Calculated properties

crystal	space group	functional	remark	energy relative to the composition-weighted average of GaBNSb and GaBNAs in their P3m1 forms [meV per atom]
As1 B2 Ga2 N2 Sb1	Cm	r2SCAN+D4	doubtful: it includes the strain energy of another functional's geometry	22.95